{"formula": "AlB2P2As", "sg": "P3m1", "xc": "PET-OMAD-S (machine-learned potential)", "VRH shear modulus G [GPa]": 66.59, "Young's modulus E in the Hill approximation [GPa]": 166.7, "elastic stiffness constant C11 [GPa]": 199.5, "elastic stiffness constant C12 [GPa]": 58.25, "elastic stiffness constant C13 [GPa]": 55.16, "elastic stiffness constant C33 [GPa]": 282.1}
{"formula": "ScAuGe", "sg": "P6_3mc", "case": "-4.5% (0001) biaxial strain", "xc": "AM05", "E_strained − E_unstrained [meV/atom]": 69.69, "mean in-plane normal stress in the tension-positive convention [GPa]": -14.12}
{"formula": "CuCd2InS4", "sg": "I-42m", "xc": "r2SCAN+rVV10", "net magnetization [μ_B/atom]": 0.0}
{"formula": "Y4AsP3", "sg": "Pm-3m", "xc": "PET-OMAD-S (machine-learned potential)", "average volume per atom [Å³/atom]": 22}